| Compound | Space group | Functional | Result |
|---|---|---|---|
| LiPdSr2As2 | Pmmn | DFT-PBEsol | unit cell volume 278.4 Å³; number of atoms in the cell 12 |
| Hg2SrAs2 | P-3m1 | DFT-r2SCAN | conventional cell volume 131.9 Å³; number of formula units Z 1 |
| La3RuPt2In3 | P-62m | DFT (LDA) | unit cell volume 201.4 Å³; number of atoms in the cell 9; volume per atom 22.38 Å³ |
| SbSiTe3 | R-3 | r²SCAN+rVV10 | unit-cell volume (hexagonal axes) 977.4 Å³; number of atoms in the cell 30; volume per atom 32.58 Å³ |
| Al2TaNbO8 | Cm | SevenNet-0+D3(BJ) (machine-learned potential) | cell volume 287.3 Å³; number of formula units Z 2 |
| TiSrO3 | P21/m | DFT-r2SCAN | unit cell volume 164.2 Å³; number of atoms in the cell 10 |
| AlRhMn6 | Amm2 | DFT-r2SCAN | cell volume V 228.6 Å³; number of formula units Z 2; volume per atom 14.29 Å³ |
| Zn2HgMgTe4 | P-4m2 | DFT-r2SCAN | volume of the unit cell 252.0 Å³; number of formula units Z 1; volume per atom 31.50 Å³ |
| MoCaSrBaO6 | F-43m | DFT-r2SCAN | cell volume V 576.0 Å³; number of formula units Z 4; volume per atom 14.40 Å³ |
| SnB2O4 | Ama2 | DFT-r2SCAN | cell volume V 271.0 Å³; number of atoms in the cell 28 |
| Sc3Ni4Ge4 | Immm | DFT-r2SCAN | cell volume (22 atoms) 328.7 Å³; volume per atom 14.94 Å³ |
| SnCd2O4 | C2/m | DFT-r2SCAN | cell volume V (Z = 2) 186.8 Å³ |